Calculated properties

Q: What does r2SCAN+SOC give for La2Ir2Ga3 [C2/m]?
A: The cell volume (14 atoms) is 289.4 Å³.

Task: estimate the r2SCAN+rVV10 result for MnSbO2At [P21/m].
Answer: volume of the unit cell 216.6 Å³ and number of formula units Z 2

Task: estimate the DFT (r2SCAN) result for BaNiAs [P21/c].
Answer: cell volume (Z = 4) 292.0 Å³ and volume per atom 24.33 Å³

Task: estimate the r2SCAN+rVV10 result for Ca3(TeO3)2Br2 [C2/m].
Answer: cell volume V 528.3 Å³ and number of atoms in the cell 26

Q: What does r2SCAN+rVV10 give for 3R-indium(II) selenide?
A: The volume of the conventional unit cell (hexagonal axes) is 353.2 Å³ and the number of formula units Z is 6.

Task: estimate the r2SCANh result for Ag16Ga7SbB8S32 [I-4].
Answer: unit-cell volume 2441 Å³, number of formula units Z 2 and volume per atom 19.07 Å³

Q: What does hybrid DFT (HSE06) give for CaCo2Sn2 [I4/mmm]?
A: The volume of the unit cell is 196.4 Å³ and the number of atoms in the cell is 10.

Task: estimate the DFT (LDA) result for MgAl2GeN4 [I-42m].
Answer: unit cell volume 173.5 Å³ and number of formula units Z 2

Task: estimate the r2SCAN+rVV10 result for V3Mn [Cmmm].
Answer: cell volume 98.70 Å³ and number of formula units Z 2

Q: What does hybrid DFT (HSE06) give for LaWO4 [Cmmm]?
A: The volume of the unit cell (Z = 2) is 172.0 Å³.

Q: What does DFT (r2SCAN) give for LiCoCr4S8 [F-43m]?
A: The unit cell volume is 978.3 Å³, the number of formula units Z is 4 and the volume per atom is 17.47 Å³.

Task: estimate the mBEEF result for Li2HgSe [Fm-3m].
Answer: conventional cell volume (Z = 4) 297.8 Å³